First-principles data

intermetallic La2PtGa3 (Pmm2) / r²SCAN / shear modulus 29.2 GPa / Young's modulus 77.9 GPa / Poisson ratio 0.33 / density 8.03 g/cm³ / hydrostatic bulk modulus 74.2 GPa / universal anisotropy index 0.54
BaGeLaPd4Si3 (P4/nmm) / GGA-PBEsol / shear modulus 40 GPa / Young's modulus 103 GPa
barium nickel boride (BaNi12B6) (R-3m) / r²SCAN / shear modulus 98.2 GPa / Young's modulus 248 GPa / Poisson ratio 0.26 / density 7.62 g/cm³ / hydrostatic bulk modulus 173 GPa / universal anisotropy index 0.01
tantalum beryllium boride (Ta4BeB3) (Pmm2) / r²SCAN / shear modulus 214 GPa / Young's modulus 509 GPa